Task: estimate the r2SCAN with spin–orbit coupling result for the thallium mercury palladium chloride Tl2Hg2PdCl8 (C2/m, monoclinic) (remark: The holes are so heavy that they may hop rather than move in bands, which the calculation assumes).
Answer: intrinsic carrier concentration at 900 K 1.9e+16 cm^-3

Q: What does r2SCAN meta-GGA give for a (110)-oriented intermetallic YFe3Al2 surface (Cmmm, orthorhombic)?
A: The γ_surf is 1.6 J/m².

Q: What does r2SCAN+rVV10 and r2SCAN give for AlGaMgTe2Se2 (P1, triclinic)?
A: The Raman shift Δν̃ of the most intense peak is 116 1/cm, the area fraction of the most intense Raman line in per cent is 36, the differential Raman cross section per unit volume of the strongest line is 2300 ×10⁻⁹ per cm per sr, the Raman efficiency (total) is 6600 ×10⁻⁹ per cm per sr and the average electronic dielectric constant is 6.33.

Task: estimate the r2SCAN+U result for the cobalt platinum gallium oxide CoPtGa2O6 (Pna21, orthorhombic).
Answer: D_calc 7.57 g/cc and E_compound − E_competing phases 62 meV per atom

Task: estimate the r2SCAN meta-GGA result for a (100)-oriented intermetallic SrNiGa3 surface (I4mm, tetragonal) (film thickness 6.4 Å).
Answer: γ_surf 1.0 J/m²

Q: What does r2SCAN with HSE06 band edges give for K vacancy in KCu4AsS4 (P21)?
A: The (0/−1) level relative to the valence band maximum is 0.13 eV and the (0/−1) level's depth below the conduction band minimum is 2.12 eV.

Q: What does r2SCAN meta-GGA give for the sodium barium scandium fluoride NaBaScF6 (P-31c, trigonal)?
A: The V_zz at the F nucleus is 2.30 ×10²¹ V/m² and the asymmetry parameter of the electric field gradient at F is 0.33.

Q: What does r2SCAN+U give for the cesium rubidium manganese oxide CsRb2MnO4 (I-42m, tetragonal)?
A: The net spin moment is 0.0 μB per atom.

Task: estimate the r2SCAN+rVV10 result for C4H20I8N2O4Sb2 (P21/c, monoclinic).
Answer: iodine 5p occupation number per atom 5.3 and band center ε_5p − E_VBM of occupied I states -1.92 eV

Task: estimate the r2SCAN meta-GGA result for the vanadium arsenide V3As2 (P4/m, tetragonal).
Answer: imaginary part of the interband dielectric function at 3 eV 14 and imaginary part of the interband dielectric function at 5 eV 12

Q: What does r2SCAN meta-GGA give for Na7H5O (Cmcm, orthorhombic)?
A: The average electron effective mass is 0.78 m0.

Q: What does r2SCAN meta-GGA give for the (010) surface of La2Zr2O7 (C2/m) (ending in La over 2 O)?
A: The energy of occupied surface states above the valence band maximum is 0.28 eV, the E_CBM − E_SS (lowest unoccupied surface state) is 0.17 eV and the tensile surface stress τ averaged over in-plane directions is 0.6 N/m.